We ran LAK on CLu<sub>3</sub>Sn [Pm-3m] and found that its cell volume (Z = 1) is 109.3 Å³.